Ti3Rh2Pt (Cmmm) by DFT-r2SCAN -> energy above the convex hull 28 meV per atom, crystal binding energy relative to isolated atoms 5.95 eV atom⁻¹, total DOS at the Fermi energy 0.86 per eV per atom, γ_bare 12.18 mJ/(mol K²), density ρ 10.07 g/cm3, formation enthalpy with spin-orbit coupling -0.848 eV atom⁻¹
AgBiIn4Se8 (R3m) by r2SCAN+rVV10 -> energy above the convex hull 22 meV per atom, crystal binding energy relative to isolated atoms 3.27 eV atom⁻¹, total DOS at the Fermi energy 0.03 per eV per atom, γ_bare 0.8 mJ/(mol K²), density ρ 6.16 g/cm3, formation enthalpy with spin-orbit coupling -0.542 eV atom⁻¹
orthorhombic SrAu3Al2 (Pnma) by DFT-r2SCAN -> energy above the convex hull 0.0 meV per atom, crystal binding energy relative to isolated atoms 3.91 eV atom⁻¹, total DOS at the Fermi energy 0.39 per eV per atom, γ_bare 5.52 mJ/(mol K²), density ρ 9.68 g/cm3, formation enthalpy with spin-orbit coupling -0.724 eV atom⁻¹
orthorhombic La2YBi3 (Immm) by r2SCAN+rVV10 -> energy above the convex hull 14 meV per atom, crystal binding energy relative to isolated atoms 4.64 eV atom⁻¹, total DOS at the Fermi energy 0.10 per eV per atom, γ_bare 1.38 mJ/(mol K²), density ρ 7.94 g/cm3, formation enthalpy with spin-orbit coupling -1.226 eV atom⁻¹